DFT results

B3 MgO, temperature: 600 by r2SCAN+rVV10 -> lattice thermal conductivity along c at 600 K by the Boltzmann equation in r2SCAN 59.22 W/(m K)